CrRhPt2 (I4/mmm)
functional: r2SCAN meta-GGA
theoretical fundamental gap including spin–orbit effects: 0.00 eV